DFT results

When calcium molybdate in P4/nbm is calculated with r²SCAN, the net magnetic moment is 0.00 μB per formula unit.
When CdVI₄ in C2/m is calculated with r²SCAN (remark: other calculations of this phase find no net moment), the M_tot is 3.0 μB per formula unit.
We ran r²SCAN on Mg2(SO4)S in Pna21 and found that its net moment is 0.00 μB/formula unit.
We ran r²SCAN on Nb3V2Te4 in C2/m and found that its M_tot is 0.00 μB per formula unit.
When Pb₇Fe₇F₃₄ in C2/m is calculated with PBEsol0 (remark: not the ground state), the net magnetic moment is 34.00 μB per formula unit.
We ran r²SCAN on calcite LuBO3 in R-3c and found that its total magnetic moment is 0.00 μB per formula unit.
We ran PBEsol on Pt₂CoFe in Pmmm (remark: another spin order may be lower) and found that its magnetic moment per formula unit is 5.50 μB.
We ran r²SCAN on PtNi₃Co₄ in P2/m (remark: another spin order may be lower) and found that its magnetic moment per formula unit is 10.07 μB.